Calculated properties

ThIrTe (Imm2) / DFT-r2SCAN / volume of the conventional unit cell (12 atoms) 282.8 Å³ / volume per atom 23.57 Å³